Calculations on Rh2Zn11 in I-43m with r2SCAN meta-GGA yield a permittivity at 633 nm (ε1) of 0.76 and a permittivity at 633 nm (ε2) of 28.
With r2SCAN meta-GGA, we obtain for YbF2 in P42/mnm a permittivity at 633 nm (ε1) of 2.5 and a permittivity at 633 nm (ε2) of 0.32.
With r2SCAN meta-GGA, we obtain for Ga2Ir2NiZnZr3 in Amm2 a permittivity at 633 nm (ε1) of 5.5 and a permittivity at 633 nm (ε2) of 25.
Calculations on PtSe6Ti2 in C2/m with r2SCAN+rVV10 yield a permittivity at 633 nm (ε1) of 7.4 and a permittivity at 633 nm (ε2) of 9.9.
Calculations on CrIn5Sr in P4/mmm with r2SCAN meta-GGA yield a permittivity at 633 nm (ε1) of -14 and a permittivity at 633 nm (ε2) of 22.
Calculations on V2H in I41/amd with r2SCAN meta-GGA yield a permittivity at 633 nm (ε1) of 3.7 and a permittivity at 633 nm (ε2) of 24.
Calculations on Rh5ZnB2 in Immm with r2SCAN meta-GGA yield a permittivity at 633 nm (ε1) of -5.1 and a permittivity at 633 nm (ε2) of 25.
Calculations on IrNi5Zn6 in Cmmm with r2SCAN meta-GGA yield a permittivity at 633 nm (ε1) of -6.3 and a permittivity at 633 nm (ε2) of 18.
With r2SCAN meta-GGA, we obtain for Ca5Ga2In in I4/mcm a permittivity at 633 nm (ε1) of -4.1 and a permittivity at 633 nm (ε2) of 18.
Calculations on SrCuAlGe2 in I-4m2 with r2SCAN meta-GGA yield a permittivity at 633 nm (ε1) of 6.4 and a permittivity at 633 nm (ε2) of 19.
With r2SCAN meta-GGA, we obtain for AsCaNi in P-6m2 a permittivity at 633 nm (ε1) of -2.0 and a permittivity at 633 nm (ε2) of 7.3.
Calculations on FePt4 in I4/m with r2SCAN meta-GGA yield a permittivity at 633 nm (ε1) of -15 and a permittivity at 633 nm (ε2) of 34.